Within MACE-MPA-0 (machine-learned potential), La2LiCuSi2 in P-6m2 is found to have a unit cell volume of 133.5 Å³ and a number of atoms in the cell of 6.